First-principles data

r²SCAN+D3(BJ) predicts that monoclinic InSb$_5$Se$_4$Te$_5$ in Cm has a cell volume V (30 atoms) of 910.1 Å³. r²SCAN+rVV10 predicts that Sc3Cd3CN in P3m1 has a cell volume V (Z = 1) of 137.1 Å³. optB88-vdW gives orthorhombic AuBiH$_4$ in Cmmm a cell volume V of 159.7 Å³ and a number of atoms in the cell of 12. HSE predicts that orthorhombic Mg$_3$ZnY$_2$Si$_4$ in Fmmm has a cell volume V of 777.2 Å³ and a number of formula units Z of 4. GGA-PBEsol predicts that rhombohedral BaSrSn$_2$F$_{12}$ in R-3m has a cell volume V (hexagonal axes, 48 atoms) of 688.6 Å³. r²SCAN predicts that tetragonal CaLaY$_2$ in P4mm has a cell volume V (4 atoms) of 147.8 Å³. GGA-PBE gives hexagonal TaOs$_3$ in P6$_3$/mmc a cell volume V (16 atoms) of 242.4 Å³. SevenNet-l3i5 (machine-learned potential) predicts that BAl5N6 in R3 has a cell volume V (hexagonal axes) of 351.3 Å³, a number of formula units Z of 3 and a volume per atom of 9.759 Å³. r²SCAN predicts that orthorhombic Mg$_4$Bi$_2$AsPO$_{12}$ in Amm2 has a cell volume V of 507.2 Å³ and a number of atoms in the cell of 40. rev-vdW-DF2 predicts that tetragonal MnRh$_2$Sn in I4/mmm has a cell volume V (Z = 2) of 121.2 Å³. GGA-PBE predicts that GaIn3N4 in Cm has a cell volume V (16 atoms) of 239.3 Å³ and a volume per atom of 14.96 Å³. GGA-PBEsol gives Ti6CrWFe4 in I4/mmm a cell volume V of 316.8 Å³, a number of atoms in the cell of 24 and a volume per atom of 13.20 Å³.